First-principles data

hexagonal Au<sub>2</sub>Ag in P6<sub>3</sub>/mmc
functional: DFT (PBE)
volume of the conventional unit cell (Z = 2): 109.3 Å³